First-principles data

r2SCAN run on PtAu4 in Cmmm, no. 65 finished: volume = 17.5 A^3/atom
PBE+D3 run on CeOs4P12 in Im-3 finished: spin moment at the Ce site = 0.00 μB
r2SCAN run on LaAl7 in Fm-3m finished: interband part of Im ε(ω) at a photon energy of 0.5 eV = 192, interband part of Im ε(ω) at a photon energy of 0.75 eV = 74, interband part of Im ε(ω) at a photon energy of 1 eV = 54, interband part of Im ε(ω) at a photon energy of 1.25 eV = 45, interband part of Im ε(ω) at a photon energy of 1.5 eV = 33, interband part of Im ε(ω) at a photon energy of 2 eV = 34
r²SCAN shifted to the HSE06 gap+SOC run on C12H10O12Pb3 in C2/c, no. 15 finished: zero-frequency electronic refractive index = 1.84, high-frequency dielectric constant = 3.40, refractive index at a wavelength of 589 nm = 1.88, birefringence Δn at long wavelengths = 0.053, refractive-index anisotropy at 589 nm = 0.056, reciprocal dispersive power = 32
r2SCAN run on HfZrSi in P63/mmc, no. 194 finished: ΔE_f = -0.58 eV per atom
r2SCAN run on Ba3Ge2Si2 in Immm, no. 71, (001)-plane biaxial strain: +2.25% (remark: doubtful) finished: strain energy = 7.840 meV atom⁻¹
HSE06+D3 run on Tl2PbTe2 in R-3m finished: calculated E_g = 0.61 eV
HSE06 run on Cu3Au-type Ni3In, -2.4% [001] uniaxial strain finished: net magnetic moment μ = 0.36 μB/atom
r²SCAN+SOC run on BaCaMgBr6 in P-31c, no. 163 finished: VB spin splitting = 0.00 meV, valence-band spin-splitting coefficient α = 0.00 eV Å, spin splitting of the conduction band = 0.00 meV, coefficient α of the linear-in-k spin splitting in the conduction band = 0.00 eV Å
r2SCAN run on PdTi4S8 in C2/m finished: elastic constant C44 = 20.3 GPa, elastic constant C55 = 21.5 GPa, elastic constant C66 = 57.8 GPa, elastic constant C15 = 4.5 GPa, elastic constant C25 = -5.2 GPa, elastic constant C35 = -0.4 GPa
r2SCAN run on La2BiRhO6 in P21/c finished: volume = 14.4 A^3/atom
r2SCAN run on V3MnFe2 in P4/mmm finished: B_0 = 115 GPa
r2SCAN run on Sr2PtCu in P21/m, no. 11 finished: reflectance at 450 nm = 41 %, reflectance at 550 nm = 46 %, reflectance at 633 nm = 50 %, reflectance at 650 nm = 49 %
r2SCAN run on La2NbIr4Si3 in P-4m2, no. 115 finished: DOS at the Fermi level = 0.67 per eV per atom
HSE06+D3 run on YbOCl in R-3m (remark: 4f levels left out) finished: calculated E_g = 6.07 eV
HSE06+SOC run on potassium hexafluoroarsenate (KAsF6) in R-3, no. 148, p-type carriers (remark: The holes are so heavy that they may hop rather than move in bands, which the calculation assumes) finished: largest ratio of power factor to scattering time at room temperature = 8.1 ×10¹⁰ W/(m K² s), largest ratio of power factor to scattering time at 600 K = 9.9 ×10¹⁰ W/(m K² s), largest ratio of power factor to scattering time at 900 K = 9.7 ×10¹⁰ W/(m K² s)
PET-OMat-S (machine-learned potential) run on CaRu2GeAs in I4mm, no. 107 finished: minimum optical phonon frequency ω_min at the Γ point (imaginary modes negative) = 132.7 1/cm
PBE+D3 run on A15 trivanadium silicide in Pm-3n, no. 223 finished: ΔE_f = -0.52 eV per atom [measured: formation enthalpy -36 kcal/mol (298 K)]
r2SCAN run on Y3Pd2Ag in P4/mmm, no. 123 finished: DOS at the Fermi level = 0.62 per eV per atom
r²SCAN+SOC run on sphene (calcium titanium silicate) in C2/c, no. 15, electrons in the conduction band finished: thermoelectric power at 900 K and a carrier density of 1e+18 cm⁻³ = -841 μV/K, thermoelectric power at 900 K and a carrier density of 1e+19 cm⁻³ = -643 μV/K, thermoelectric power at 900 K and a carrier density of 1e+20 cm⁻³ = -445 μV/K, thermoelectric power at 900 K and a carrier density of 1e+21 cm⁻³ = -252 μV/K
r2SCAN run on Ta2O5 in Pbam finished: conduction-band density-of-states effective mass = 1.1 m_e, N_c at room temperature = 3.1e+19 cm^-3, gap to the next-higher conduction band = 0.82 eV, hole effective mass m_p* = 5.7 m_e, hole DOS effective mass = 6.8 m_e, effective density of states in the valence band at room temperature = 4.5e+20 cm^-3
HSE06 run on Ba2Ag2AsBi in P-6m2, no. 187 finished: elastic stiffness coefficient c33 = 53.86 GPa, elastic stiffness coefficient c44 = 23.57 GPa, Poisson's ratio from the Hill-averaged bulk and shear moduli = 0.235, polycrystalline longitudinal sound velocity = 3.319 km/s, v_t (polycrystal) = 1.952 km/s, Θ_D (elastic) = 205.4 K
r²SCAN+rVV10 run on amorphous aluminum titanium tantalum oxide (Al0.5Ti0.32Ta0.18O1.84) (remark: a learned potential made the glass) finished: mass density = 4.590 g cm⁻³, E = 130.972 GPa, cation coordination number (mean) = 5.156, mean bond length = 1.890 angstrom, formation energy relative to the pure elements = -3.196 eV per atom
HSE06 run on tungsten (W) in Im-3m, no. 229, W 4f7/2 core electrons finished: core-electron binding energy (CEBE) measured from the Fermi level = 31.32 eV